Q: What does r2SCAN+U give for B₂MgO₆Ti (P3̄1c)?
A: The conventional cell volume is 184.4 Å³, the number of atoms in the cell is 20 and the volume per atom is 9.220 Å³.

Q: What does r2SCAN give for AuCuMg₃PdY₃ (P6̄)?
A: The conventional cell volume is 196.8 Å³ and the number of formula units Z is 1.

Task: estimate the r2SCAN result for CdI2-type cobalt(II) iodide.
Answer: conventional cell volume (3 atoms) 97.89 Å³

Q: What does MACE-MPA-0 (machine-learned potential) give for CoReRhSi (F4̄3m)?
A: The conventional cell volume (Z = 4) is 209.6 Å³.

Q: What does r2SCAN+SOC give for HfNbV2C4 (Pmm2)?
A: The conventional cell volume is 83.40 Å³ and the number of atoms in the cell is 8.

Q: What does r2SCAN give for Ag₂P₂Si (I4̄2d)?
A: The conventional cell volume is 367.0 Å³, the number of formula units Z is 4 and the volume per atom is 18.35 Å³.

Q: What does r2SCAN give for TiSi (Fm-3m)?
A: The conventional cell volume is 131.8 Å³ and the number of atoms in the cell is 8.

Task: estimate the r2SCAN+U result for FeLa₂LiO₆ (R3̄).
Answer: conventional cell volume (hexagonal axes) 338.1 Å³ and number of atoms in the cell 30

Task: estimate the SevenNet-l3i5 (machine-learned potential) result for InScO2 (R-3m).
Answer: conventional cell volume (hexagonal axes, Z = 3) 192.3 Å³ and volume per atom 16.03 Å³

Q: What does r2SCAN give for Sc7Au2Se2 (Imm2)?
A: The conventional cell volume is 468.2 Å³ and the number of formula units Z is 2.

Q: What does MACE-MPA-0 (machine-learned potential) give for IrNbTa₂W (Fmm2)?
A: The conventional cell volume is 337.3 Å³ and the number of formula units Z is 4.

Q: What does HSE06 give for Au₃GdO₆ (P3̄m1)?
A: The conventional cell volume (Z = 1) is 145.5 Å³.

Task: estimate the r2SCAN result for AgAl₂Cr (P4/nmm).
Answer: conventional cell volume (Z = 2) 118.2 Å³

Task: estimate the r2SCAN result for CoGa₁₀La₃ (Pmmm).
Answer: conventional cell volume 285.3 Å³, number of formula units Z 1 and volume per atom 20.38 Å³

Q: What does PBEsol give for Br₃CsV (P6₃/mmc) (remark: not the ground state)?
A: The conventional cell volume (Z = 2) is 308.2 Å³.

Task: estimate the GFN1-xTB (tight binding) result for Sn2Ge5Si (R3m).
Answer: conventional cell volume (hexagonal axes) 624.7 Å³, number of formula units Z 3 and volume per atom 26.03 Å³

Task: estimate the r2SCAN result for TiRe2Co3P3 (Amm2).
Answer: conventional cell volume (18 atoms) 211.9 Å³

Task: estimate the MACE-MPA-0 (machine-learned potential) result for AlCo₂Cu (C2/c).
Answer: conventional cell volume 186.4 Å³ and number of atoms in the cell 16

Q: What does AM05 give for L12 Ni3Pt (Pm-3m)?
A: The conventional cell volume (Z = 1) is 46.39 Å³ and the volume per atom is 11.60 Å³.

Task: estimate the BEEF-vdW result for Co₂RuTa (P4/mmm).
Answer: conventional cell volume 52.36 Å³ and number of atoms in the cell 4

Q: What does PET-OMAD-S (machine-learned potential) give for rock-salt NaF (Fm-3m)?
A: The conventional cell volume (Z = 4) is 100.4 Å³ and the volume per atom is 12.55 Å³.

Q: What does PBE+D3(BJ) give for AsIn₄Sb₃ (P4̄3m)?
A: The conventional cell volume is 269.7 Å³ and the number of formula units Z is 1.

Q: What does HSE06 give for lithium hydroxide (Ama2)?
A: The conventional cell volume is 92.82 Å³ and the number of formula units Z is 4.

Q: What does r2SCAN give for Ce₂PbPd₂ (P4/mbm)?
A: The conventional cell volume is 233.7 Å³ and the number of formula units Z is 2.